Calculated properties

Compound  Space group  Theory  Result
m-ZrO2  -  GGA-PBE  volume of the conventional unit cell (12 atoms) 144.4 Å³
trigonal Sr2CaSb2  P-3m1  HSE  volume of the conventional unit cell (5 atoms) 184.6 Å³
rhombohedral Ti3C2O2  R-3m  r²SCAN  unit cell volume (hexagonal axes) 227.8 Å³; number of formula units Z 3
tetragonal NiCa2O4  I4/mmm  r2SCAN+U  volume of the unit cell 160.3 Å³; number of formula units Z 2
tetragonal NiMnYGe2  I-4m2  GGA-PBEsol  volume of the conventional unit cell (10 atoms) 161.6 Å³
orthorhombic SiZr3O8  Pmm2  SevenNet-0 (machine-learned potential)  conventional cell volume 137.8 Å³; number of formula units Z 1
rhombohedral Al4BP5  R3m  r²SCAN  unit cell volume (hexagonal axes) 565.8 Å³; number of formula units Z 3; volume per atom 18.86 Å³
trigonal Mo3TaS7Se  P3m1  rVV10  volume of the conventional unit cell (Z = 1) 231.0 Å³